Simulation summary

* CrCs2F4 (#139): PBEsol+DMFT (remark: not the ground state) largest screened d-shell local moment in the paramagnetic phase 3.937 μ_B, largest equal-time local magnetic moment of any d shell 3.960 μ_B
* Fe3Mn2Zn4 (#164), at a pressure of 12 GPa: PBEsol+DMFT largest screened d-shell local moment in the paramagnetic phase 2.868 μ_B, largest equal-time local magnetic moment of any d shell 3.157 μ_B
* TaNbV2S6 (R3): PBEsol+DMFT largest screened d-shell local moment in the paramagnetic phase 1.539 μ_B, largest equal-time local magnetic moment of any d shell 2.264 μ_B
* NiPt3S8 (#166): PBEsol+DMFT largest screened d-shell local moment in the paramagnetic phase 0.000 μ_B, largest equal-time local magnetic moment of any d shell 1.107 μ_B
* B4Cr (#71): PBEsol+DMFT largest screened d-shell local moment in the paramagnetic phase 0.036 μ_B, largest equal-time local magnetic moment of any d shell 1.790 μ_B
* Ag2CoS4Sn (#121), +1.6% (100) biaxial strain: PBEsol+DMFT largest screened d-shell local moment in the paramagnetic phase 2.839 μ_B, largest equal-time local magnetic moment of any d shell 2.878 μ_B
* MgSnTi2 (#123), keeping the MgSc2Sn lattice: PBEsol+DMFT largest screened d-shell local moment in the paramagnetic phase 0.863 μ_B, largest equal-time local magnetic moment of any d shell 1.881 μ_B, ratio of the quasiparticle effective mass to the band mass 1.894
* MnPtS2Se2 (#10): PBEsol+DMFT (remark: not the ground state) largest screened d-shell local moment in the paramagnetic phase 3.327 μ_B, largest equal-time local magnetic moment of any d shell 3.543 μ_B
* CrIn4MgSe8 (#160): PBEsol+DMFT largest screened d-shell local moment in the paramagnetic phase 3.775 μ_B, largest equal-time local magnetic moment of any d shell 3.924 μ_B
* CaCoF5 (Immm): PBEsol+DMFT largest screened d-shell local moment in the paramagnetic phase 3.803 μ_B, largest equal-time local magnetic moment of any d shell 3.826 μ_B